Te (C2/m); DFT (PBE); cell volume V (6 atoms) 196.6 Å³